DFT results

orthorhombic CsSrCl3 [Pnma] by r²SCAN+rVV10 => ρ_calc 3.13 g/cm3, crystal binding energy relative to isolated atoms 4.03 eV/atom
CaGeTe2 [P4/mmm] by r²SCAN+rVV10 => average volume per atom 29.4 A^3/atom
BaZnGeF [P4/nmm] by r²SCAN+rVV10 => E_form -1.79 eV/atom
Na2BaMgBi2 [Pmc21] by HSE06 => computed direct band gap 0.80 eV
ZnInGaSe4 [I-4] by PBEsol => speed of sound (shear waves, polycrystal) 2.008 km s⁻¹, Debye temperature (elastic) 227.8 K
Rb2CeBr6 [Fm-3m] by r²SCAN+rVV10 => ρ_calc 4.13 g/cm3, decomposition energy ΔEd (compound minus competing phases) 6 meV/atom, crystal binding energy relative to isolated atoms 3.58 eV/atom
MgCO3 [P6_3/mmc] by r²SCAN+rVV10 => K0 114 GPa; vs measured: MgCO3 (R-3c): bulk modulus 117 GPa
Ag2BeF4 [P-42m] by r2SCAN => ρ_calc 4.24 g/cm3
rocksalt TiC, (001) plane strained biaxially by +0.8% by PBEsol => ρ_calc 4.965 g/cm3, average nearest-neighbor distance ⟨dNN⟩ 2.139 angstrom, minimum first-shell distance around C 2.139 angstrom, longest C bond length in the first coordination shell 2.164 angstrom, εzz (z normal to the (001) plane) -0.364 %; vs measured: unstrained TiC (face-centred cubic, Fm-3m): density 4.93 g/cm³ (298 K)
MgSiO3 [Cmme] by r2SCAN => ρ_calc 2.39 g/cm3, decomposition energy ΔEd (compound minus competing phases) 67 meV/atom, crystal binding energy relative to isolated atoms 5.98 eV/atom; vs measured: MgSiO3 (enstatite, Pbca): density 3.194 g/cm³ (298 K, X-ray diffraction)
HgBeCl3 [C2/m] by r²SCAN+rVV10 => net magnetization 0.00 Bohr magnetons per atom
LaSbTi2O6 [R3] by PET-OMat-S (machine-learned potential) => lowest optical phonon frequency at Γ (imaginary shown as negative) 76.47 cm^-1